First-principles data

Cu2Ru5Hf (Pbcm)
functional: DFT (r2SCAN)
enthalpy of formation: -0.1 eV per atom

Ag3ZnYBa (Cc)
functional: DFT (PBEsol)
enthalpy of formation: -0.2 eV per atom

InScN2 (P-3m1), P-3m1 order with 25% unlike pairs
functional: SevenNet-0 (machine-learned potential)
enthalpy of formation: -0.8 eV per atom

Cu2CaSr3 (P4/mmm)
functional: DFT (PBEsol)
enthalpy of formation: 0.1 eV per atom

InMg2Ba8 (C2/m)
functional: DFT (r2SCAN)
enthalpy of formation: -0.1 eV per atom

AlPr3N (Pm-3m)
functional: r2SCAN+rVV10
enthalpy of formation: -0.9 eV per atom

CoCaO2 (Cmmm)
functional: hybrid DFT (HSE06)
remark: doubtful: it includes the strain energy of another functional's geometry
enthalpy of formation: -2.1 eV per atom

Pt2OsV (P4/mmm)
functional: r2SCAN+rVV10
enthalpy of formation: -0.3 eV per atom

CdGeIn2O5 (P3m1)
functional: DFT-LDA
enthalpy of formation: -1.4 eV per atom

RbKMn2Cl6 (Cmmm)
functional: DFT (r2SCAN)
enthalpy of formation: -1.9 eV per atom

Ag2KCl3 (Immm)
functional: SCAN
remark: doubtful: it includes the strain energy of another functional's geometry
enthalpy of formation: -1.1 eV per atom

Al2BAs2Sb (Imm2)
functional: DFT-LDA
enthalpy of formation: -0.1 eV per atom

CaNi5In7 (Imm2)
functional: DFT (r2SCAN)
enthalpy of formation: -0.2 eV per atom

MnLiCs2S4 (Fddd)
functional: r2SCAN+rVV10
enthalpy of formation: -1.1 eV per atom

tetragonal Nb5Ge3
functional: optB86b-vdW
enthalpy of formation: -0.5 eV per atom

langbeinite sulfate of potash magnesia
functional: DFT (r2SCAN)
enthalpy of formation: -2.1 eV per atom